DFT results

r²SCAN+rVV10 gives BiSbAs in No. 8 an atomisation energy per atom of 2.82 eV/atom, a total density of states (TDOS) at E_F of 0.07 per eV per atom, a band value of the electronic specific heat coefficient of 0.48 mJ/(mol K²) and a crystallographic density D_x of 7.73 g/cm³. PBEsol+DMFT predicts that the (100) surface of LaFeIrSi2 in I-4m2 (6.1 Å film) has an electronic heat capacity coefficient of 64.55 mJ/(mol K²). r²SCAN, harmonic, at constant volume predicts that hexagonal Pd₂Ge in No. 189 has an isochoric heat capacity at 298 K from r2SCAN harmonic lattice dynamics of 71.7 J/(mol K). PBEsol+DMFT gives Nb6As5P in P-62m an electronic heat capacity coefficient of 5.05 mJ/(mol K²). r2SCAN gives calcite (calcium carbonate) (CaCO3) a phonon entropy at 50 K of 7.0 J/(mol K), a phonon entropy at 100 K of 25.5 J/(mol K), a phonon entropy at 200 K of 62.0 J/(mol K), a phonon entropy at 298 K of 90.5 J/(mol K), a phonon entropy at 600 K of 155.0 J/(mol K) and a phonon entropy at 1000 K of 211.0 J/(mol K). Experimentally, it has a standard entropy of 92.9 J/(mol K) (marble (calcite), 298 K). r²SCAN+rVV10 predicts that amorphous Zn57Si30Ge13 oxide (remark: a learned potential made the glass) has a S_vib(300 K) of 2.36 k_B per atom and an E_ZPE of 78.0 meV per atom. PBEsol+DMFT predicts that NdNi₄Ag in No. 216 has an electronic heat capacity coefficient of 38.028 mJ/(mol K²). r2SCAN gives Ba₈PdPt₄ in No. 8 an energy above hull (E_hull) of 33 meV per atom, an atomisation energy per atom of 4.01 eV/atom, a total density of states (TDOS) at E_F of 0.52 per eV per atom, a band value of the electronic specific heat coefficient of 15.9 mJ/(mol K²), a crystallographic density D_x of 6.62 g/cm³ and a formation energy with SOC of -0.652 eV/atom. PBEsol+DMFT predicts that TaIrRh (101̄0) in No. 194 (3.8 Å thick layer) has an electronic heat capacity coefficient of 7.032 mJ/(mol K²). r2SCAN gives YV₆Sn₆ in No. 191 an energy above hull (E_hull) of 8 meV per atom, an atomisation energy per atom of 4.24 eV/atom, a total density of states (TDOS) at E_F of 0.31 per eV per atom, a band value of the electronic specific heat coefficient of 9.5 mJ/(mol K²), a crystallographic density D_x of 7.67 g/cm³ and a formation energy with SOC of -0.257 eV/atom. r2SCAN gives TaRuRhCu in No. 216 an energy above hull (E_hull) of 78 meV per atom, an atomisation energy per atom of 6.21 eV/atom, a total density of states (TDOS) at E_F of 1.00 per eV per atom, a band value of the electronic specific heat coefficient of 9.48 mJ/(mol K²), a crystallographic density D_x of 13.12 g/cm³ and a formation energy with SOC of -0.312 eV/atom. PBEsol+DMFT gives SrNbNiAs₂ in No. 119 an electronic heat capacity coefficient of 11.940 mJ/(mol K²). PBEsol+DMFT predicts that the (10-10) surface of NbCoP in P-62m (5.2 Å film) has an electronic heat capacity coefficient of 13.350 mJ/(mol K²). r²SCAN+U predicts that AgCu₃Cr₄O₁₂ in No. 204 has an energy above hull (E_hull) of 82 meV per atom, a total density of states (TDOS) at E_F of 0.35 per eV per atom, a band value of the electronic specific heat coefficient of 16.4 mJ/(mol K²) and a crystallographic density D_x of 6.13 g/cm³. r2SCAN predicts that Na6BaHg2 in P4/mmm has an energy above hull (E_hull) of 19 meV per atom, an atomisation energy per atom of 1.23 eV/atom, a total density of states (TDOS) at E_F of 0.61 per eV per atom, a band value of the electronic specific heat coefficient of 13.05 mJ/(mol K²), a crystallographic density D_x of 3.65 g/cm³ and a formation energy with SOC of -0.200 eV/atom. PBEsol+DMFT predicts that PrFe₂Si₂ in No. 139 has an electronic heat capacity coefficient of 10.315 mJ/(mol K²). r²SCAN, harmonic predicts that Cu₂CdGeTeSe₃ in No. 8 has a S_vib(298 K, r2SCAN) of 318.4 J/(mol K), a max. phonon frequency at q = 0 (r2SCAN, without NAC) of 254 cm-1, a r²SCAN minimum phonon frequency (negative if imaginary, otherwise set to 0) of 0 cm-1, a frequency of the lowest-lying optic mode at the Brillouin-zone centre (r²SCAN, imaginary taken as negative) of 46 cm-1, a phonon DOS centroid (r2SCAN) of 136 cm-1 and a zero-point energy (ZPE) calculated with r2SCAN of 25.3 meV per atom. PBEsol+DMFT gives Ni₂SnAs (0 0 1) in No. 59 (13.0 Å thick layer) an electronic heat capacity coefficient of 5.760 mJ/(mol K²). r²SCAN+rVV10 gives amorphous Sn56Al39In5 oxide (remark: a learned potential made the glass) a S_vib(300 K) of 2.06 k_B per atom and an E_ZPE of 76.5 meV per atom. r2SCAN gives BaN₂F in No. 59 an energy above hull (E_hull) of 68 meV per atom, an atomisation energy per atom of 4.88 eV/atom, a total density of states (TDOS) at E_F of 0.05 per eV per atom, a band value of the electronic specific heat coefficient of 0.44 mJ/(mol K²) and a crystallographic density D_x of 4.44 g/cm³. r2SCAN gives Fe₂ZnAl in No. 123 an energy above hull (E_hull) of 35 meV per atom, an atomisation energy per atom of 3.73 eV/atom, a total density of states (TDOS) at E_F of 0.47 per eV per atom, a band value of the electronic specific heat coefficient of 4.44 mJ/(mol K²) and a crystallographic density D_x of 6.66 g/cm³. r2SCAN predicts that La2CoRuAl6 in Fm-3m has an energy above hull (E_hull) of 117 meV per atom, an atomisation energy per atom of 4.52 eV/atom, a total density of states (TDOS) at E_F of 0.57 per eV per atom, a band value of the electronic specific heat coefficient of 13.5 mJ/(mol K²) and a crystallographic density D_x of 5.01 g/cm³. r²SCAN+rVV10 gives Sr₂YAgSe₄ in No. 10 a constant-volume heat capacity (Cv, 50 K) of 92.8 J/(mol K), a constant-volume heat capacity (Cv, 100 K) of 156.8 J/(mol K), a constant-volume heat capacity (Cv, 200 K) of 187.2 J/(mol K), a constant-volume heat capacity (Cv, 298 K) of 193.6 J/(mol K), a constant-volume heat capacity (Cv, 600 K) of 198.4 J/(mol K) and a constant-volume heat capacity (Cv, 1000 K) of 199.2 J/(mol K). PBEsol+DMFT gives La4RhAg3 in Pmm2 an electronic heat capacity coefficient of 15.192 mJ/(mol K²).